Cd<sub>2</sub>Ge<sub>3</sub>O<sub>8</sub> (space group C2/m) by r²SCAN -> gap slope with pressure 45.9 meV/GPa, theoretical gap slope with log volume -7.47 eV, theoretical least direct gap slope with log volume -7.19 eV, hydrostatic bulk modulus 163 GPa
CuLaTeS (space group P2<sub>1</sub>/c), N<sub>Te</sub> defect, under the most favorable growth conditions for the defect by r2SCAN with HSE06 band edges -> formation energy with Fermi level at valence band top (charge +1) 4.11 eV, formation energy with Fermi level at valence band top (charge 0) 3.66 eV, formation energy with Fermi level at valence band top (charge -1) 3.68 eV
C<sub>13</sub>H<sub>10</sub>N<sub>4</sub>S<sub>5</sub> (space group C2), at 0.5 gigapascals by rVV10 -> theoretical smallest direct gap 0.438 eV
V3Ta2Al (space group P4/mmm) by TM -> density of states within about 0.2 eV of the Fermi level 1.013 states/eV per atom
Mg2Ag3In (space group Cmmm) by r²SCAN -> field gradient Vzz (In) -2.85 ×10²¹ V/m², field gradient's asymmetry (In) 0.72, quadrupole coupling size (In) 53.3 MHz, highest NQR line (In) 8.49 MHz
ordered In<sub>0.5</sub>Al<sub>0.5</sub>N (space group I-42d), free carriers (electrons) by HSE06 + spin-orbit coupling -> Seebeck coefficient at 600 K (doping 1e+18 per cm³) -391 μV/K, Seebeck coefficient at 600 K (doping 1e+19 per cm³) -203 μV/K, Seebeck coefficient at 600 K (doping 1e+20 per cm³) -66 μV/K
BaNi2Zn (space group R-3m) by r²SCAN -> elastic constant (C11) 149 GPa, elastic constant (C12) 61.1 GPa, elastic constant (C13) 24.5 GPa, elastic constant (C33) 99.1 GPa, elastic constant (C44) 10.4 GPa, elastic constant (C14) 0.7 GPa
CdSn<sub>2</sub>Pb<sub>2</sub>Te<sub>5</sub> (space group P3m1) by SevenNet-l3i5 (machine-learned potential) -> lowest optical phonon at the zone centre (negative if imaginary) 18.67 cm⁻¹